DFT results

With r²SCAN+rVV10, we obtain for CsLiScIn3 in P4/nmm, No. 129 a volume of the conventional unit cell (Z = 2) of 413.8 Å³.

With PBEsol, we obtain for Zn3Al in Cmmm, No. 65 a volume of the unit cell (Z = 2) of 118.0 Å³ and a volume per atom of 14.75 Å³.

With LAK, we obtain for lead(IV) sulfide in I4/mcm, No. 140 a unit cell volume of 299.8 Å³ and a number of formula units Z of 4.

With r2SCAN, we obtain for Cu2SnBi in P-6m2, No. 187 a unit cell volume of 80.34 Å³ and a number of atoms in the cell of 4.

Calculations on LiRuF6 in R-3, No. 148 with SevenNet-l3i5 (machine-learned potential) yield a unit cell volume (hexagonal axes, 24 atoms) of 354.1 Å³ and a volume per atom of 14.76 Å³.

With rVV10, we obtain for VSn2S6 in R-3 a volume of the conventional unit cell (hexagonal axes, Z = 3) of 588.2 Å³.

With r²SCAN+rVV10, we obtain for TbBeCl5 in C2/c, No. 15 a unit-cell volume of 758.0 Å³ and a number of formula units Z of 4.

With PBE, we obtain for MgZn2N2 in P-3m1, No. 164 a unit cell volume (Z = 1) of 56.36 Å³ and a volume per atom of 11.27 Å³.

With PBEsol, we obtain for CuPt-ordered Ga2PAs in R3m a unit cell volume (hexagonal axes) of 256.1 Å³ and a number of formula units Z of 3.

Calculations on Ag2S in C2/m with r²SCAN+D3(BJ) yield a volume of the unit cell (Z = 4) of 229.4 Å³ and a volume per atom of 19.12 Å³.

Calculations on C15 HfNi2 with vdW-DF-cx yield a volume of the unit cell of 321.7 Å³ and a number of atoms in the cell of 24.

With PBEsol, we obtain for Cd4AsSe2I in C2, No. 5 a volume of the unit cell of 482.5 Å³ and a number of formula units Z of 2.

Calculations on indium antimonide in I4/m, No. 87 with PBEsol yield a unit-cell volume of 434.3 Å³ and a number of atoms in the cell of 16.

With PET-OMat-S (machine-learned potential), we obtain for W2CoNi in Pmmm, No. 47 a conventional cell volume of 53.07 Å³, a number of formula units Z of 1 and a volume per atom of 13.27 Å³.

With PET-OMAD-S (machine-learned potential), we obtain for Ir2Sb2SeS in P2_1, No. 4 a volume of the unit cell (12 atoms) of 227.8 Å³ and a volume per atom of 18.98 Å³.

Calculations on Ru2CoAl in P4/mmm, No. 123 with LDA yield a conventional cell volume (4 atoms) of 48.99 Å³ and a volume per atom of 12.25 Å³.

Calculations on Cu3AgZn2Si2S8 in P1 with r2SCAN yield a unit cell volume of 297.2 Å³ and a number of atoms in the cell of 16.

With r2SCAN, we obtain for Ti2Mo3 in R-3m, No. 166 a volume of the conventional unit cell (hexagonal axes) of 235.8 Å³ and a number of formula units Z of 3.

With r²SCAN+rVV10, we obtain for KMo2TcTe3 in Pm, No. 6 a unit-cell volume (Z = 2) of 363.6 Å³.

With r2SCAN, we obtain for PdPtSb2 in P-3m1, No. 164 a unit cell volume of 83.28 Å³, a number of atoms in the cell of 4 and a volume per atom of 20.82 Å³.

With PBEsol, we obtain for GeSi2 in P-3m1, No. 164 a unit cell volume of 126.0 Å³ and a number of formula units Z of 2.

With PET-MAD-S 1.6 (machine-learned potential), we obtain for Cs4Rb2SbP in P-6m2 a volume of the unit cell of 390.9 Å³ and a number of formula units Z of 1.

With PBE, we obtain for VCr4P3 in I4/mcm, No. 140 a cell volume V of 370.6 Å³ and a number of formula units Z of 4.

With r2SCAN, we obtain for FeAlGe in I4mm a cell volume V of 78.60 Å³, a number of formula units Z of 2 and a volume per atom of 13.10 Å³.

With r²SCAN+rVV10, we obtain for cadmium selenide in R-3m, No. 166 a volume of the conventional unit cell (hexagonal axes) of 357.7 Å³, a number of formula units Z of 6 and a volume per atom of 29.81 Å³.

Calculations on AlGa2N3 in P-3m1, No. 164 with rev-vdW-DF2 yield a unit cell volume (Z = 2) of 186.7 Å³.

Calculations on NaBaAgSnSe4 in I-4, No. 82 with HSE06 yield a unit-cell volume (Z = 2) of 470.3 Å³ and a volume per atom of 29.39 Å³.

Calculations on CsErO2 in P6_3/mmc, No. 194 with r2SCAN yield a unit cell volume (Z = 2) of 143.7 Å³.

With r2SCAN, we obtain for bismuth oxide in P1, No. 1 a unit cell volume of 347.2 Å³ and a number of atoms in the cell of 20.

Calculations on BaAl2SnO6 in I-42m, No. 121 with revTPSS yield a unit cell volume (Z = 2) of 219.6 Å³.

With r2SCAN, we obtain for Hf3Rh4 in R-3 a cell volume V (hexagonal axes, 42 atoms) of 698.5 Å³.

With HSE06, we obtain for Mo4IrRh3 in I4/mmm a cell volume V of 228.9 Å³ and a number of formula units Z of 2.